BaSc2Zn2 in Cmmm by r²SCAN+SOC -> volume of the conventional unit cell (Z = 2) 270.2 Å³